{"compound": "Zn2GeN2", "space_group": "I41/amd, No. 141", "method": "r2SCAN", "cell volume V [Å³]": 258.4, "number of formula units Z": 4}
{"compound": "Ga2CaSb2O7", "space_group": "R32, No. 155", "method": "r2SCAN", "cell volume V (hexagonal axes, Z = 3) [Å³]": 571.0}
{"compound": "C18H14Br4N2O6", "space_group": "P-1", "method": "r²SCAN+rVV10", "unit cell volume (44 atoms) [Å³]": 491.9, "volume per atom [Å³]": 11.18}
{"compound": "ordered Ga0.2Al0.8P", "space_group": "I-4m2, No. 119", "method": "PBE", "conventional cell volume [Å³]": 417.3, "number of atoms in the cell": 20}